Simulation summary

[PBE+D3(BJ)] W2MoS5Se (space group Cm): cell volume V (18 atoms) = 319.8 Å³, volume per atom = 17.77 Å³
[HSE06+D3(BJ)] orthorhombic GaInTe3 (space group Cmc21, No. 36): unit-cell volume (20 atoms) = 605.3 Å³
[EAM (force field)] monoclinic MoW (space group P21/m, No. 11): volume of the unit cell = 63.38 Å³, number of formula units Z = 2
[DFT-PBEsol] tetragonal CuIrTiW (space group P4mm, No. 99): unit-cell volume (4 atoms) = 56.60 Å³
[DFT-PBEsol] rhombohedral Ag3Na3Sb2 (space group R-3m, No. 166): volume of the unit cell (hexagonal axes, Z = 3) = 599.1 Å³
[DFT-r2SCAN] monoclinic NbO4Ta (space group C2/m, No. 12): unit cell volume = 325.2 Å³, number of formula units Z = 4, volume per atom = 13.55 Å³
[DFT-PBEsol] tetragonal Ba3Fe2O5Se (space group P4/mmm, No. 123): unit-cell volume (Z = 1) = 181.3 Å³
[DFT-PBEsol] rhombohedral PbSn (space group R-3m, No. 166): volume of the unit cell (hexagonal axes) = 170.1 Å³, number of atoms in the cell = 6, volume per atom = 28.35 Å³
[DFT-HSE06] orthorhombic NNbO3Sr2 (space group Immm, No. 71): unit cell volume (14 atoms) = 204.1 Å³, volume per atom = 14.58 Å³
[DFT-HSE06] tetragonal PtRu2Sc3 (space group P4/mmm, No. 123): cell volume V (Z = 1) = 99.65 Å³
[SevenNet-l3i5 (machine-learned potential)] trigonal BaSe6Ta2 (space group P-31m, No. 162): unit cell volume = 271.6 Å³, number of formula units Z = 1, volume per atom = 30.18 Å³
[DFT-r2SCAN] α-CTa2: unit cell volume = 41.53 Å³, number of atoms in the cell = 3